DFT results

According to r²SCAN, Zr4BN3 (Pm-3m) has a formation energy of -1.67 eV per atom. As measured, LaPb2 (phase not stated) has a formation enthalpy of -180.8 kJ/mol (direct isoperibol calorimetry). At the HSE level, LaPb2 (I41/amd) shows a formation energy of -0.46 eV per atom. According to AM05, CsTlSe (C2/m) has a formation energy of -0.74 eV per atom. According to r²SCAN, Bi₂Te₂O₇ (C2/m) has a formation energy of -1.18 eV per atom. According to GGA-PBEsol, Li₃ZnSc₈Ni₄ (I4/mmm) has a formation energy of -0.24 eV per atom. At the r2SCAN+rVV10 level, CaVOS₂ (C2/m) shows a formation energy of -2.06 eV per atom. At the r²SCAN level, Na₃Mn₃TaSe₈ (R3̄m) shows a formation energy of -1.00 eV per atom. According to r²SCAN, NaCd₂AlF₈ (Cmmm) has a formation energy of -3.01 eV per atom. At the r2SCAN+rVV10 level, SrCeAuTeSe₂ (C2/m) shows a formation energy of -1.59 eV per atom. At the r²SCAN level, Y₃CuSiS₇ (P6₃) shows a formation energy of -1.77 eV per atom. At the MACE-MPA-0 (machine-learned potential) level, SrMnSnSb (Cmcm) (remark: doubtful: it relaxed to a cell whose proportions differ from the given one's by over 8%) shows a formation energy of -0.39 eV per atom. According to r²SCAN, LiCaCuSiS₄ (P3₁) has a formation energy of -1.26 eV per atom.